DFT results

Cs2Hg3I8 [Cm] by G0W0 from r2SCAN -> calculated smallest vertical QP gap minus fundamental QP gap (G₀W₀ without e–h interaction) 0.00 eV